Calculated properties

[r²SCAN] Ca3In2As4 in #58: unit cell volume = 466.0 Å³, number of atoms in the cell = 18
[LDA] trigonal Cs3Bi2Cl9: unit cell volume = 412.0 Å³, number of formula units Z = 1
[HSE06+D3] CeCu2Si2 in #139: unit cell volume (Z = 2) = 158.4 Å³
[r²SCAN] TiCo4Be2Si in #139: unit cell volume = 160.6 Å³, number of formula units Z = 2
[GGA-PBE] In3Ga2P4As in #160: unit cell volume (hexagonal axes) = 743.5 Å³, number of formula units Z = 3, volume per atom = 24.78 Å³
[vdW-DF3-opt2] Heusler Fe2MnSi: unit cell volume (Z = 4) = 171.2 Å³
[r²SCAN] pseudobrookite-type Sc2TiO5: unit cell volume = 399.7 Å³, number of formula units Z = 4
[r²SCAN+rVV10] NaZn3AlS5 in #31: unit cell volume (20 atoms) = 403.4 Å³
[GGA-PBEsol] Y4AgAuZn2 in #25: unit cell volume (Z = 1) = 177.6 Å³
[SevenNet-0 (machine-learned potential)] Al3NbO7 in #65: unit cell volume (22 atoms) = 239.7 Å³
[GGA-PBEsol] GaPOSe2S in #1: unit cell volume = 133.7 Å³, number of atoms in the cell = 6
[r²SCAN+rVV10] Pb5Ti6GeO18 in P4mm: unit cell volume = 383.7 Å³, number of atoms in the cell = 30
[SCAN] cubic SrSnO3 in Pm-3m: unit cell volume (Z = 1) = 66.82 Å³
[BLYP] monoclinic Ba2BiTaO6: unit cell volume = 338.0 Å³, number of formula units Z = 2
[HSE] Ga2SeS in #10: unit cell volume = 199.9 Å³, number of formula units Z = 2, volume per atom = 24.99 Å³
[PET-OMat-S (machine-learned potential)] SrAl2Te4 in #66: unit cell volume (28 atoms) = 964.9 Å³, volume per atom = 34.46 Å³
[PBE+D3(BJ)] WSeTe in P-6m2: unit cell volume (Z = 2) = 131.8 Å³
[r²SCAN] Hf4ZrC5 in #87: unit cell volume = 252.2 Å³, number of formula units Z = 2, volume per atom = 12.61 Å³
[r²SCAN+rVV10] Ba4Bi2S in I4/mmm: unit cell volume = 619.4 Å³, number of formula units Z = 2
[r²SCAN+rVV10] Hg5Tl7 in #12: unit cell volume = 654.5 Å³, number of atoms in the cell = 24
[GGA-PBEsol] CuMoF6 in #194: unit cell volume (16 atoms) = 231.9 Å³
[r²SCAN+rVV10] BiTe3 in #5: unit cell volume = 542.7 Å³, number of formula units Z = 4
[r²SCAN] YNiP in I41md: unit cell volume = 201.8 Å³, number of formula units Z = 4, volume per atom = 16.82 Å³
[r²SCAN+rVV10] CaNbOCl5 in #1: unit cell volume (8 atoms) = 191.6 Å³
[r²SCAN] Rb3Sb2Br9 in #164: unit cell volume (Z = 1) = 520.2 Å³
[GGA-PBEsol] Lu4Se3O4 in #38: unit cell volume = 366.5 Å³, number of formula units Z = 2
[r²SCAN+rVV10] BaCuP in #194: unit cell volume = 137.9 Å³, number of formula units Z = 2, volume per atom = 22.99 Å³
[rev-vdW-DF2] HgI2-type ZnCl2: unit cell volume = 144.8 Å³, number of atoms in the cell = 6, volume per atom = 24.14 Å³
[r²SCAN] BaSrMg2In6 in #21: unit cell volume = 574.7 Å³, number of formula units Z = 2
[HISS] IrCu4Al5 in C2/m: unit cell volume (Z = 2) = 282.2 Å³, volume per atom = 14.11 Å³
[r²SCAN] SrGaOsO5 in #15: unit cell volume = 418.2 Å³, number of atoms in the cell = 32
[GGA-PBEsol] ScHfOs2 in #225: unit cell volume (Z = 4) = 261.8 Å³